Computed values

## Ba3GaO (Pm-3m)
GGA-PBEsol results
lowest optical-branch frequency at the BZ center (negative for an imaginary mode): 13.98 cm⁻¹

## rhombohedral cesium rhodium telluride (CsRhTe2) (R-3m, rhombohedral)
GGA-PBEsol results
lowest optical-branch frequency at the BZ center (negative for an imaginary mode): 53.91 cm⁻¹

## trigonal Ni-Sn compound Ni2Sn3 (P-3m1, trigonal)
MACE-MPA-0 (machine-learned potential) results
lowest optical-branch frequency at the BZ center (negative for an imaginary mode): 56.18 cm⁻¹

## MgCuP (P4/nmm)
PET-OMAD-S (machine-learned potential) results
lowest optical-branch frequency at the BZ center (negative for an imaginary mode): 116.6 cm⁻¹

## CdSnSeO6 (P312)
DFT-LDA results
lowest optical-branch frequency at the BZ center (negative for an imaginary mode): 102.5 cm⁻¹
one-third of the trace of the high-frequency dielectric tensor: 4.514
orientationally averaged refractive index in the long-wavelength limit: 2.125
ne − no: -0.145

## LaInF6 (Fm-3m), -1% biaxial strain in the (001) plane
HSE results
lowest optical-branch frequency at the BZ center (negative for an imaginary mode): -50.45 cm⁻¹

## α-O7V2Zn2
GGA-PBEsol results
lowest optical-branch frequency at the BZ center (negative for an imaginary mode): 72.23 cm⁻¹
one-third of the trace of the high-frequency dielectric tensor: 4.476
orientationally averaged refractive index in the long-wavelength limit: 2.116

## Mg2Pb3S3Se2 (R-3m), -2% biaxial strain in the (10-10) plane
r²SCAN results
lowest optical-branch frequency at the BZ center (negative for an imaginary mode): 34.84 cm⁻¹

## rhombohedral tin silicide (Sn9Si) (R3m, rhombohedral)
GFN1-xTB (tight binding) results
lowest optical-branch frequency at the BZ center (negative for an imaginary mode): 19.77 cm⁻¹

## triclinic titanium silver fluoride (TiAgF6) (P-1, triclinic), (001)-plane biaxial strain: +1.5%
GGA-PBEsol results
lowest optical-branch frequency at the BZ center (negative for an imaginary mode): 65.99 cm⁻¹

## trigonal copper lutetium selenide (CuLuSe2) (P3m1, trigonal)
HSE results
lowest optical-branch frequency at the BZ center (negative for an imaginary mode): 38.47 cm⁻¹

## monoclinic Mg3O8Si2Zn (Cm, monoclinic), +1% strain applied along the [001] axis
r²SCAN results
lowest optical-branch frequency at the BZ center (negative for an imaginary mode): 80.51 cm⁻¹

## orthorhombic scandium indium nitride (Sc2In3N5) (Imm2, orthorhombic)
PET-OMat-S (machine-learned potential) results
lowest optical-branch frequency at the BZ center (negative for an imaginary mode): 79.73 cm⁻¹
direction-averaged lattice contribution to the thermal conductivity at room temperature: 35.08 W m-1 K-1
average lattice thermal conductivity of the isotopically pure crystal at room temperature: 35.23 W m-1 K-1

## tetragonal scandium titanium aluminum oxide (Sc2TiAlO) (P4/mmm, tetragonal)
SevenNet-0 (machine-learned potential) results
remark: doubtful: it relaxed to a cell whose proportions differ from the given one's by over 8%
lowest optical-branch frequency at the BZ center (negative for an imaginary mode): 61.86 cm⁻¹

## trigonal scandium indium gallium nitride (Sc2In3Ga3N8) (P3m1, trigonal)
PET-MAD-S 1.6 (machine-learned potential) results
lowest optical-branch frequency at the BZ center (negative for an imaginary mode): 42.25 cm⁻¹

## LiMn2IO6 (R3)
r²SCAN results
lowest optical-branch frequency at the BZ center (negative for an imaginary mode): 122.1 cm⁻¹